Li5AlCl8 (Cmmm, #65) | DFT (r2SCAN) | mass density 2.16 g/cm³ | ΔE vs. competing phases 8 meV atom⁻¹ | crystal binding energy relative to isolated atoms 3.56 eV atom⁻¹
La4Pt2In5 (P2/m) | DFT (r2SCAN) | first-neighbor distance r(Pt–Pt) 2.95 Å | minimum lanthanum–platinum bond distance d_min 2.97 Å | first-neighbor distance r(In–In) 3.01 Å | minimum platinum–indium bond distance d_min 3.02 Å
Ca4As2Se (Fd-3m, #227) | r²SCAN+rVV10 and r²SCAN | dimensionless Fröhlich coupling strength for electrons 1.20 | e⁻ polaron binding energy 35 meV | polaron-renormalized electron effective mass 0.50 m_e | average LO phonon energy 28 meV
Zr2GaSi (Amm2) | DFT (r2SCAN) (remark: metallic, and in good metals electrons carry most of the heat) | K/μ 1.53 | longitudinal sound velocity 6.32 km/s | transverse elastic wave velocity v_t 3.73 km/s | Debye velocity 4.14 km/s | Debye temp. 466 K | κ_ph,min 1.1 W m-1 K-1
CrAl3 (Pmmn, #59) | DFT (r2SCAN) | V/N 15 A^3/atom
In6P5As (P-4m2, #115), C replacing P (site 2 of 3), 1 in every 10 substituted | DFT (PBEsol) | energy of substitution 3.3 eV
CsRb2I3 (P-3m1, #164) | r²SCAN+rVV10 | electron DOS mass m_de 0.34 m_e | 300 K effective density of conduction-band states N_C 5.1e+18 cm⁻³ | gap to the next-higher conduction band 1.09 eV | hole effective mass m_h* 2.7 m_e | effective hole mass for density of states calculations 4.7 m_e | effective density of states at the valence band edge at 300 K 2.5e+20 cm⁻³
Hg3BeSe4 (I-42m, #121) | r²SCAN+SOC (remark: The undoped crystal's own electrons and holes change the coefficient by 10 μV/K or more up to 10¹⁹ per cm³ at 600 K and up to 10¹⁹ at 900 K, and the second set's often at heavier doping and lower temperature too. Those values, of which some even have their sign reversed, hang on the gap, and on giving electrons and holes the same relaxation time. r2SCAN usually makes a gap too narrow. HSE06 gives these bands a gap of 0.71 eV) | S_undoped(300 K) -354 μV K⁻¹ | S_undoped(600 K) -184 μV K⁻¹ | S_undoped(900 K) -131 μV K⁻¹